First-principles data

We ran r2SCAN on Sr7Ru4O19 (C2/m) and found that its first-neighbor distance r(Ru–O) is 1.80 angstrom and its first-neighbor distance r(Sr–O) is 2.50 angstrom.